Simulation summary

* Sc<sub>2</sub>CaSe<sub>4</sub> [P2/m], p-type carriers: HSE06 + SOC Seebeck coefficient at 600 K (doping 1e+18 per cm³) 513 μV/K, Seebeck coefficient at 600 K (doping 1e+19 per cm³) 319 μV/K, Seebeck coefficient at 600 K (doping 1e+20 per cm³) 157 μV/K, Seebeck coefficient at 600 K (doping 1e+21 per cm³) 61 μV/K
* Al<sub>3</sub>As<sub>2</sub>Sb [Cmc2<sub>1</sub>]: DFT-PBEsol (remark: doubtful) static dielectric constant 12.3
* tetragonal TaAs(001) deposited on β-Mo<sub>2</sub>N(001): r²SCAN+rVV10 shortest distance across 2.21 Å
* Ta<sub>3</sub>NaK<sub>2</sub>O<sub>9</sub> [P-3m1]: DFT-HSE06 formation energy -2.76 eV per atom
* CrCaKCl<sub>6</sub> [P-31c]: r²SCAN+U+rVV10 mean electron effective mass 33.00 electron masses
* CrRbGeSe<sub>3</sub> [P2<sub>1</sub>/m]: r²SCAN+rVV10 electrons per atom (filled shells, Rb 4p) 6.0, band centre from the valence band top (filled shells, Rb 4p) -11.90 eV, electrons per atom (filled shells, Cr 3d) 4.7, band centre from the valence band top (filled shells, Cr 3d) -2.50 eV, electrons per atom (filled shells, Ge 4s) 1.6, band centre from the valence band top (filled shells, Ge 4s) -7.91 eV
* V<sub>3</sub>GeC<sub>2</sub> [P6<sub>3</sub>/mmc]: DFT-r2SCAN mean Bader basin volume (V) 8.5 Å³, mean Bader basin volume (Ge) 18.3 Å³, mean Bader basin volume (C) 10.7 Å³
* CsAgN<sub>2</sub>O<sub>6</sub> [C2/m]: DFT-r2SCAN field gradient Vzz (Cs) -5.06 ×10²¹ V/m², field gradient's asymmetry (Cs) 0.63, quadrupole coupling size (Cs) 0.420 MHz, highest NQR line (Cs) 0.086 MHz, field gradient Vzz (Ag) -8.08 ×10²¹ V/m², field gradient's asymmetry (Ag) 0.97
* TiCu<sub>2</sub>O<sub>4</sub> [P2/m]: DFT-r2SCAN volume 10.6 Å³ per atom
* EuK<sub>3</sub>Ge<sub>2</sub>O<sub>7</sub> [P6<sub>3</sub>/mmc]: r²SCAN shifted to the HSE06 gap refractive index at 589 nm (across c) 1.60, refractive index at 589 nm (along c) 1.61
* Pd<sub>3</sub>CaGe [P4mm]: DFT-r2SCAN shear modulus 38.1 GPa, Young's modulus 102 GPa, Poisson ratio 0.34, density 7.74 g/cm³, hydrostatic bulk modulus 105 GPa, universal anisotropy index 0.20
* SnGaAu<sub>3</sub> [P2<sub>1</sub>/m], Mössbauer hyperfine parameters of 119Sn: DFT-r2SCAN isomer shift against CaSnO3 or SnO2 (Sn) 2.13 mm/s, quadrupole splitting (Sn) -0.39 mm/s, field gradient Vzz (Sn) 4.41 ×10²¹ V/m², field gradient's asymmetry (Sn) 0.64
* CuCoZrS4 [Imma]: r²SCAN + SOC (remark: The undoped crystal's own electrons and holes change the coefficient by 10 μV/K or more up to 10¹⁸ per cm³ at 300 K, up to 10²⁰ at 600 K and up to 10²⁰ at 900 K, and the second set's often at heavier doping and lower temperature too. Those values, of which some even have their sign reversed, hang on the gap, and on giving electrons and holes the same relaxation time. r2SCAN usually makes a gap too narrow) undoped conductivity over relaxation time (300 K) 0.012 ×10¹⁸ per Ω m s, undoped conductivity over relaxation time (600 K) 0.65 ×10¹⁸ per Ω m s, undoped conductivity over relaxation time (900 K) 3.1 ×10¹⁸ per Ω m s
* CrB-type TaB(010) deposited on fcc Cu(100), lattice match 3: r²SCAN+rVV10 work of separation 4.17 J/m², shortest distance across 2.38 Å
* TlTi<sub>3</sub>N [Cmcm], (011) surface plane: DFT-r2SCAN work function 3.84 eV
* Al2GeO4F2 [Pnma], Ga on Ge's site, in the growth that favours it most: r²SCAN with HSE06 band edges (remark: further charges may be stable) formation energy with Fermi level at valence band top (charge 0) 0.99 eV, formation energy with Fermi level at valence band top (charge -1) 3.30 eV
* SrB<sub>6</sub> [Pm-3m], electrons as charge carriers: r²SCAN + SOC (remark: The undoped crystal's own electrons and holes change the coefficient by 10 μV/K or more up to 10¹⁹ per cm³ at 300 K, up to 10²⁰ at 600 K and up to 10²⁰ at 900 K, and the second set's often at heavier doping and lower temperature too. Those values, of which some even have their sign reversed, hang on the gap, and on giving electrons and holes the same relaxation time. r2SCAN usually makes a gap too narrow. HSE06 gives these bands a gap of 0.41 eV) Seebeck coefficient at 600 K (doping 1e+18 per cm³) 8 μV/K, Seebeck coefficient at 600 K (doping 1e+19 per cm³) -16 μV/K, Seebeck coefficient at 600 K (doping 1e+20 per cm³) -111 μV/K
* CdSn(As<sub>0.9</sub>P<sub>0.1</sub>)<sub>2</sub> [I-42d], random solid solution: r²SCAN+rVV10 mixing energy 1.2 meV/atom, interaction parameter 0.026 eV per shared site, density 5.58 g/cm³, volume above Vegard's law -0.1 %
* Pt<sub>2</sub>Ca<sub>2</sub>Ge [Fdd2]: DFT-r2SCAN nearest neighbours (Pt–Ge) 2.50 Å, nearest neighbours (Ca–Pt) 3.03 Å
* Ba5Pd2Au [I4/mcm]: DFT-r2SCAN electrons per atom (filled shells, Ba 5p) 6.0, band centre from the Fermi level (filled shells, Ba 5p) -14.41 eV, electrons per atom (filled shells, Pd 4d) 9.7, band centre from the Fermi level (filled shells, Pd 4d) -2.86 eV, electrons per atom (filled shells, Au 5d) 9.9, band centre from the Fermi level (filled shells, Au 5d) -4.34 eV
* Bi<sub>2</sub>Ba<sub>3</sub>Te<sub>2</sub>S<sub>4</sub> [R-3m], p-type carriers: HSE06 + SOC Seebeck coefficient at 900 K (doping 1e+18 per cm³) -118 μV/K, Seebeck coefficient at 900 K (doping 1e+19 per cm³) 136 μV/K, Seebeck coefficient at 900 K (doping 1e+20 per cm³) 117 μV/K
* DyS [Fm-3m]: DFT-r2SCAN formation energy -2.28 eV per atom
* Y<sub>2</sub>O<sub>2</sub>Se [P6<sub>3</sub>/mmc]: DFT-r2SCAN mean electron effective mass 0.66 electron masses
* Ru<sub>2</sub>MgY<sub>2</sub> [P4/mbm]: DFT-r2SCAN states at the Fermi level per eV per atom of its element (Y 4d) 0.30, states at the Fermi level per eV per atom of its element (Ru 4d) 1.20